Ti₇SiN₈ [Fm3̄m, No. 225] / r2SCAN / modulus of rigidity 177 GPa / Young modulus 441 GPa / Poisson coefficient 0.25 / density 5.32 g/cm^3 / bulk modulus 290 GPa / universal anisotropy factor A_U 0.26
BaZn(CO₃)F₂ [P6₃/m, No. 176] / r2SCAN / modulus of rigidity 35 GPa / Young modulus 90 GPa
AgGaTeS [Cc] / r2SCAN+rVV10 / modulus of rigidity 18 GPa / Young modulus 49 GPa
LiSn₄Se₈ [F4̄3m, No. 216] / r2SCAN / modulus of rigidity 18 GPa / Young modulus 46 GPa
SrRh₂(P₂O₇)₂ [P1̄, No. 2] / r2SCAN / modulus of rigidity 48.1 GPa / Young modulus 122 GPa / Poisson coefficient 0.27 / density 4.23 g/cm^3 / bulk modulus 83.3 GPa / universal anisotropy factor A_U 1.7
Ta₈Nb₈InSe₆S [Pmm2, No. 25] / r2SCAN+rVV10 / modulus of rigidity 61 GPa / Young modulus 154 GPa
NiGe2 [Fm-3m] / r2SCAN / modulus of rigidity 37.9 GPa / Young modulus 103 GPa / Poisson coefficient 0.36 / density 7.39 g/cm^3 / bulk modulus 122 GPa / universal anisotropy factor A_U 0.07
Ni₂FePdO₆ [R3, No. 146] / r2SCAN+U / modulus of rigidity 65.8 GPa / Young modulus 178 GPa / Poisson coefficient 0.35 / density 6.22 g/cm^3 / bulk modulus 197 GPa / universal anisotropy factor A_U 0.71
SrSn₂Se₅ [Pbam, No. 55] / r2SCAN+rVV10 / modulus of rigidity 10 GPa / Young modulus 28 GPa
Ba₂Ga₇Si [P4̄m2, No. 115] / r2SCAN / modulus of rigidity 36.4 GPa / Young modulus 89.5 GPa / Poisson coefficient 0.23 / density 5.92 g/cm^3 / bulk modulus 55.6 GPa / universal anisotropy factor A_U 0.63
LaPd₂In₂ [P2₁/m, No. 11] / r2SCAN / modulus of rigidity 14 GPa / Young modulus 40 GPa
Zr₄AlSnC₂ [P6̄m2, No. 187] / r2SCAN / modulus of rigidity 95 GPa / Young modulus 231 GPa
LaRhPF [P4/nmm, No. 129] / r2SCAN / modulus of rigidity 72.5 GPa / Young modulus 184 GPa / Poisson coefficient 0.27 / density 7.18 g/cm^3 / bulk modulus 131 GPa / universal anisotropy factor A_U 0.26
ZrRu₄Al₃ [P4/mmm, No. 123] / r2SCAN / modulus of rigidity 103 GPa / Young modulus 265 GPa / Poisson coefficient 0.29 / density 8.36 g/cm^3 / bulk modulus 210 GPa / universal anisotropy factor A_U 0.01
Ti₂NbTl [Cmcm, No. 63] / r2SCAN / modulus of rigidity 53 GPa / Young modulus 139 GPa
B₃O₃N [P6₃/m, No. 176] / r2SCAN / modulus of rigidity 209 GPa / Young modulus 514 GPa
TiVMoPt [F4̄3m, No. 216] / r2SCAN / modulus of rigidity 86.2 GPa / Young modulus 227 GPa / Poisson coefficient 0.32 / density 10.9 g/cm^3 / bulk modulus 206 GPa / universal anisotropy factor A_U 0.01
Sc₃MgGa [Cmcm, No. 63] / r2SCAN / modulus of rigidity 37.9 GPa / Young modulus 95.0 GPa / Poisson coefficient 0.25 / density 3.56 g/cm^3 / bulk modulus 64.5 GPa / universal anisotropy factor A_U 3.4
La₂TiGe₆ [Fm3̄m, No. 225] / r2SCAN / modulus of rigidity 36.6 GPa / Young modulus 96.3 GPa / Poisson coefficient 0.32 / density 6.75 g/cm^3 / bulk modulus 87.1 GPa / universal anisotropy factor A_U 0.01
B-V2O5 [C2/c] / r2SCAN+U / modulus of rigidity 65 GPa / Young modulus 169 GPa
Hf3V4O16 [P-1], no spin / r2SCAN+U / modulus of rigidity 31.8 GPa / Young modulus 86.8 GPa
InAlO2 [R-3m] / r2SCAN+rVV10 / modulus of rigidity 103 GPa / Young modulus 258 GPa
La₄RhIrTe₂ [P2/m, No. 10] / r2SCAN+rVV10 / modulus of rigidity 28.9 GPa / Young modulus 75.9 GPa / Poisson coefficient 0.31 / density 7.69 g/cm^3 / bulk modulus 67.8 GPa / universal anisotropy factor A_U 0.48
La₅CoIn₂ [Pbam, No. 55] / r2SCAN / modulus of rigidity 14.8 GPa / Young modulus 39.5 GPa / Poisson coefficient 0.34 / density 6.45 g/cm^3 / bulk modulus 39.0 GPa / universal anisotropy factor A_U 1.5